With phonons alone in r2SCAN, at 300 K, we obtain for Sc3Hf2WOs6 (P-3m1, no. 164) an electron mean free path λ at 300 K (r2SCAN) of 48.6 nm.
Calculations on Tb2PtAl4Si2 (I4/mmm, no. 139) with phonons alone in r2SCAN, at 300 K yield an electron mean free path λ at 300 K (r2SCAN) of 7.7 nm.
Calculations on HfZrO (P31m, no. 157) with phonons alone in r2SCAN, at 300 K yield an electron mean free path λ at 300 K (r2SCAN) of 7.8 nm.
Calculations on DyIr2Si2 (P4/nmm) with phonons alone in r2SCAN, at 300 K yield an electron mean free path λ at 300 K (r2SCAN) of 4.0 nm.